DFT results

1. Te2O5 in P21: r2SCAN meta-GGA compression modulus 52 GPa
2. Na4H3F in I4/mmm: DFT (PBEsol) compression modulus 29 GPa
3. tetragonal La₄Te₇ (lanthanum telluride) in P4̄b2, no. 117: r²SCAN+rVV10 compression modulus 50 GPa
4. orthorhombic ordered Cr₂Se₁.₅S₁.₅ in Cmc2₁, no. 36: r²SCAN+rVV10 compression modulus 68 GPa
5. trigonal SrCa₂Mg₆Sb₆ (strontium calcium magnesium antimonide) in P3̄1m, no. 162: DFT (PBEsol) compression modulus 42 GPa
6. hexagonal Nb₅Si₃P in P6₃/mcm, no. 193: r2SCAN meta-GGA compression modulus 192 GPa
7. monoclinic lithium magnesium orthosilicate (Li₂MgSiO₄) in P2₁/c, no. 14: r2SCAN meta-GGA compression modulus 92 GPa
8. orthorhombic PtGeSe in Pca2₁, no. 29: r2SCAN meta-GGA compression modulus 134 GPa
9. trigonal InGaPBi in P3m1, no. 156: SevenNet-l3i5 (machine-learned potential) compression modulus 44 GPa
10. YPd9Ga2 in P4/mmm: r2SCAN meta-GGA compression modulus 160 GPa
11. tetragonal Nb-Mo-Ir compound NbMo₄Ir₅ in P4/mmm, no. 123: r2SCAN meta-GGA compression modulus 320 GPa
12. monoclinic BiLa₆Sb₂As₃ in C2/m, no. 12: r²SCAN+rVV10 compression modulus 63 GPa
13. MgGa2 in Fd-3m: DFT (PBEsol) compression modulus 55 GPa
14. cubic perovskite potassium tantalate: RPBE compression modulus 175 GPa [lab value: bulk modulus 235 GPa (cubic perovskite, adiabatic)]
15. rhombohedral Li₂PbCd₂₁Se₂₄ (lithium lead cadmium selenide) in R3, no. 146: r²SCAN+rVV10 compression modulus 48 GPa
16. NbMnCo2Sb2 in I-42d: r2SCAN meta-GGA compression modulus 142 GPa
17. Sc2Mg2Pt3 in R-3m: r2SCAN meta-GGA compression modulus 109 GPa
18. Ti3Ir2Ga3 in P-62m: HSE06 hybrid DFT compression modulus 168 GPa
19. triclinic Zn₈CrTi₇N₁₆ (zinc chromium titanium nitride) in P1, no. 1: r2SCAN meta-GGA compression modulus 172 GPa
20. Ag4Ni2(TeO6)(TeO3) in Cm: r²SCAN+U compression modulus 60 GPa
21. tetragonal Sc-Ir-Ga compound ScIr₄Ga₃ in P4/mmm, no. 123: r2SCAN meta-GGA compression modulus 224 GPa
22. hexagonal V₂CS in P6₃/mmc, no. 194: r2SCAN meta-GGA compression modulus 166 GPa
23. orthorhombic BaSrCa₂S₄ (barium strontium calcium sulfide) in Imma, no. 74: r²SCAN+rVV10 compression modulus 56 GPa
24. rhombohedral Pd₃PtAl₃Si (palladium platinum aluminum silicide) in R3, no. 146: r2SCAN meta-GGA compression modulus 180 GPa